NbTe5 (space group Cmcm)
functional: r2SCAN+rVV10
bulk modulus B0: 22 GPa

orthorhombic Co2MnO6H (space group Pmn2_1)
functional: r2SCAN+rVV10
bulk modulus B0: 233 GPa

Y2Rh2Bi (space group P4/mbm)
functional: r²SCAN
bulk modulus B0: 103 GPa

tetragonal MgRu3Ta8 (space group P4/mmm)
functional: r²SCAN
bulk modulus B0: 194 GPa